First-principles data

K2Ag2ZrSe4 (C222) | r²SCAN+rVV10 | convex hull distance ΔE_hull 27 meV per atom | cohesive energy (E_coh) 3.87 eV per atom | crystallographic density D_x 4.57 g/cm^3
CsPbScI6 (P312) | HSE06 | calculated bandgap energy 3.42 eV
Cl1 Ge1 I1 (Pnma) | rVV10 | lowest zone-centre optic mode frequency (negative when imaginary) 25.30 cm⁻¹
P6/mmm NdGa2(0001) on P-6m2 InSe(0001) | r²SCAN+rVV10 (remark: this method failed a lab check: work of separation) | work of interfacial separation 2.36 J m⁻²